According to MACE-MPA-0 (machine-learned potential), rhombohedral TiMoGe in R3m, #160 (remark: doubtful: it relaxed to a cell whose proportions differ from the given one's by over 8%) has a lowest optical phonon at the zone centre (negative if imaginary) of -40.78 cm⁻¹.

According to PBEsol, zinc-blende InP in F-43m has a bulk modulus of 67 GPa. Measurements on InP (F-43m) find a bulk modulus of 71.1 GPa (zincblende, single crystal, 300 K, from measured elastic constants, ultrasonic wave velocities).

At the HSE06 level, Li2HgI4 in I-4 shows an energy of formation of -0.96 eV/atom.

At the PBEsol level, monoclinic LiCaC₂N in Cm, #8 shows an energy of formation of -0.37 eV/atom.